Simulation summary

| Crystal | Space group | lab value | Method | Result |
|---|---|---|---|---|
| Co4MnSn2Ti | P4/nmm | - | r2SCAN | net magnetic moment 0.88 μB per atom |
| stannite CZSiS | I-42m | Cu2ZnSiS4 (wurtz-stannite, Pmn21): smallest direct gap 3.39 eV (single crystal, E perpendicular to c, extrapolated to 0 K, piezoreflectance) | evGW0@r2SCAN | theoretical smallest direct gap 2.222 eV |